Calculated properties

formula	space group	case	method	remark	result	observed
CaLaAuSn	F4̄3m	-	r2SCAN	-	lattice constant a 7.638 Å	-
NaSb₃O₄Br₂	Amm2	-	AMSET without the carriers' screening of phonons (r2SCAN's bands fitted to HSE06's, with spin-orbit coupling)	-	mobility of electrons at 600 K by AMSET 6 cm²/(V s); peak power factor with electrons at 600 K by AMSET 2.5 μW/(cm K²); Seebeck coefficient with 10¹⁹ electrons per cm³ at 600 K by AMSET -326 μV/K; peak figure of merit with electrons at 600 K for an assumed lattice 0.12; mobility of electrons at 600 K by AMSET along the second-best axis 8 cm²/(V s); rate at which polar phonons scatter electrons in the pure crystal at 600 K 418.2 per ps	-
Cu₁₀Au₂In₃Bi	Pmmm	-	MACE-MPA-0 (machine-learned potential)	-	volume 16 Å³ per atom	-
Mo₀.₇₅W₀.₂₅S₂/PtSeTe vdW heterojunction	-	-	r2SCAN+rVV10 with HSE06 band edges	this method failed a lab check: barrier for holes	hole barrier from the lower sheet into the upper 1.248 eV	-
B3 aluminum monophosphide	-	at the r2SCAN geometry	AFQMC, under hydrostatic pressure	in a supercell of 8 atoms, carried to the infinite crystal by the RPA	bulk modulus 94 GPa	bulk modulus 95 GPa
C₁₂H₁₆Br₂MnN₈	C2/c	-	r2SCAN+rVV10	-	energy above hull 218 meV/atom; cohesive energy 4.59 eV/atom; density 1.96 g/cm³	-
YRh₂Si₂	I4/mmm	-	r2SCAN	-	bulk modulus 165 GPa	-
CaIn₂Se₄	Cccm	-	r2SCAN and r2SCAN+rVV10	-	highest polar longitudinal frequency 245 cm-1	-
HfNi₄Ir	F4̄3m	-	r2SCAN	-	net magnetic moment 0.3 μB per atom	-
Rb₄K₃F₈	C2/m	-	r2SCAN	-	calculated whole band gap of the insulating spin 6.70 eV	-
Sr4PBiO	I4mm	-	optPBE-vdW	-	mean electron effective mass 0.26 electron masses	-
Cd₂Ge₂Sb₃N	C2	(101̄) facet	PBEsol	-	surface ionization energy 4.3 eV	-
Zr13Ti2	P-1	-	r2SCAN	-	bulk modulus 99 GPa	-
ScRu₂Sn	Fm3̄m	-	r2SCAN	-	states at Fermi level with spin-orbit coupling 0.89 per eV per atom	-
Sr₂Ag₁₅Zn₂	R3̄m	-	r2SCAN	-	interband ε2 (0.5 eV) 120; interband ε2 (0.75 eV) 75; interband ε2 (1 eV) 33; interband ε2 (1.25 eV) 20; interband ε2 (1.5 eV) 12; interband ε2 (2 eV) 5.6	-
SrPtAs	P63/mmc	-	r2SCAN+rVV10	-	density 8.49 g/cm³; energy above competing phases 18 meV/atom; cohesive energy 4.84 eV/atom; states at Fermi level 0.64 per eV per atom	-
Sr2NiCu3Sn4	P-4m2	-	r2SCAN	-	interband ε2 (3 eV) 9.4; interband ε2 (5 eV) 6.9	-
Hf₃SiO₈	C2	-	r2SCAN	-	net magnetic moment 0.0 μB per atom	-
LiNi₂Br₆	C2/m	-	r2SCAN+U+rVV10	-	net magnetic moment 0.3 μB per atom	-
Sr₃Si₂B₆O₁₆	P1̄	-	r2SCAN	-	hole mass (at 17° from [10−1]) 4.7 m_e; hole mass (at 16° from [101]) 13 m_e; hole mass (at 11° from the normal to the ac plane) 20 m_e	-
NiS₂O₆F₂	P3̄	-	r2SCAN+U+rVV10	-	mean Bader basin volume (Ni) 8.6 Å³; mean Bader basin volume (S) 3.6 Å³; mean Bader basin volume (O) 14.7 Å³; mean Bader basin volume (F) 14.6 Å³	-
o-MoRuP	-	-	r2SCAN	-	absorption of a small sphere in water (400 to 700 nm) 9.3 μm²/μm³; absorption of a small sphere in water (700 to 1350 nm) 2.8 μm²/μm³	-
BiAl₇Ge₈O₂₈	P1	-	HSE06	-	calculated band gap 5.3 eV	-
MnNi10	C2/m	+2.4% uniaxial strain along [010]	vdW-DF2	-	net magnetic moment 0.8 μB per atom	-